First-principles data

crystal	symmetry	system	theory	remark	result
a-Mg$_{0.6}$Nb$_{0.4}$O$_{1.6}$/GaN stack	-	-	r²SCAN with hybrid band edges	a learned potential made the glass	hole barrier 1.60 eV
3R-MoSe$_2$	#160	antisite Se on the Mo sublattice	DD-RSH-CAM	-	transition level above valence band (+1/0) 0.09 eV; transition level below conduction band (+1/0) 1.28 eV; transition level above valence band (0/-1) 0.59 eV; transition level below conduction band (0/-1) 0.79 eV; transition level above valence band (-1/-2) 1.32 eV; transition level below conduction band (-1/-2) 0.05 eV